Simulation summary

Ba2S3SeV (P21, No. 4); PET-OMat-S (machine-learned potential); volume of the unit cell (14 atoms) 410.1 Å³
CoNi2Si3 (P4/mmm, No. 123); r²SCAN; volume of the unit cell (Z = 1) 64.20 Å³
Co3Ga2V (P4/mmm, No. 123); r²SCAN; volume of the unit cell 68.96 Å³; number of formula units Z 1
2H-silver; PBE+D3(BJ); volume of the unit cell 33.80 Å³; number of atoms in the cell 2
α-Cd3P2 (P42/nmc); rev-vdW-DF2; volume of the unit cell 955.6 Å³; number of formula units Z 8; volume per atom 23.89 Å³
iron(II) fluoride (Pbcn, No. 60); r²SCAN (remark: not the ground state); volume of the unit cell 139.4 Å³; number of atoms in the cell 12
KBCl4 (Cmcm); r2SCAN+rVV10; volume of the unit cell (24 atoms) 649.0 Å³; volume per atom 27.04 Å³
CaEu2Zn (P4/mmm, No. 123); r2SCAN+rVV10; volume of the unit cell (Z = 1) 133.8 Å³